A random alloy of Gd₁.₅Y₀.₅Ti₂O₇ (space group Fd3̄m, no. 227) was studied in r2SCAN, where its ΔE_mix equals 0.1 meV atom⁻¹, its mixing enthalpy interaction parameter equals 0.002 eV per shared site, its spin magnetisation per atom equals 0.00 Bohr magnetons per atom, its ρ equals 6.18 g/cm³ and its relative volume of mixing ΔV_mix/V_Vegard equals 0.0 %.
Within r2SCAN, KPaNb₂O₈ (space group P3̄m1, no. 164) is found to have an E_hull of 122 meV atom⁻¹, a cohesive energy of 6.58 eV per atom, a ρ of 4.19 g/cm³ and a ΔHf (incl. SOC) of -3.020 eV per atom.
K₂InPuCl₈ (space group P2/m, no. 10) was studied in r2SCAN+rVV10, where its E_hull equals 83 meV atom⁻¹, its cohesive energy equals 3.60 eV per atom, its ρ equals 3.29 g/cm³ and its ΔHf (incl. SOC) equals -2.033 eV per atom.
Na2PaMoO6 (space group C2/m) was studied in r2SCAN, where its hole effective mass along b equals 4.6 m0 and its mh* along c equals 6.7 m0.